Simulation summary

ZnIn2Se4 (P-42m) was studied in r2SCAN meta-GGA, where its volume of the conventional unit cell equals 191.9 Å³ and its number of formula units Z equals 1. hexagonal close-packed Lu was studied in PET-OMAD-S (machine-learned potential), where its volume of the conventional unit cell equals 54.07 Å³ and its number of atoms in the cell equals 2. Within DFT (PBE), ZrTiSi2 (P21/m) is found to have a volume of the conventional unit cell of 131.4 Å³, a number of formula units Z of 2 and a volume per atom of 16.43 Å³. 2H-MoTe2 was studied in r2SCAN+rVV10, where its cell volume V equals 154.1 Å³ and its number of atoms in the cell equals 6. Within r2SCAN+U, AgMnCl4 (R-3, #148) is found to have a unit-cell volume (hexagonal axes) of 1326 Å³ and a number of formula units Z of 9. Within DFT (PBEsol), CoPt2Ni (C2/m, #12) is found to have a unit-cell volume (Z = 2) of 103.4 Å³. Within DFT (PBEsol), YAlO3 (R32, #155) is found to have a cell volume V (hexagonal axes) of 339.4 Å³, a number of formula units Z of 6 and a volume per atom of 11.31 Å³. Within r2SCAN+rVV10, Cu3AlAs2 (Amm2) is found to have a volume of the conventional unit cell (156 atoms) of 2562 Å³. Within SevenNet-l3i5 (machine-learned potential), SrMg4Hf (P-6m2, #187) is found to have a cell volume (Z = 2) of 315.5 Å³ and a volume per atom of 26.29 Å³. Within r2SCAN+rVV10, Al2Ti3Se8Br2 (R-3m, #166) is found to have a conventional cell volume (hexagonal axes) of 1297 Å³ and a number of atoms in the cell of 45. Within EAM (force field), TiAgCuAl (P4mm) is found to have a cell volume V of 64.53 Å³ and a number of formula units Z of 1. Ni6H (P-3m1, #164) was studied in r2SCAN meta-GGA, where its unit cell volume equals 130.9 Å³, its number of formula units Z equals 2 and its volume per atom equals 9.350 Å³.